Calculated properties

* Y2CuPdO6 (P21/c): r2SCAN (remark: elastically unstable) second-order elastic constant C11 254 GPa, second-order elastic constant C12 147 GPa, second-order elastic constant C13 121 GPa, second-order elastic constant C22 284 GPa, second-order elastic constant C23 151 GPa, second-order elastic constant C33 320 GPa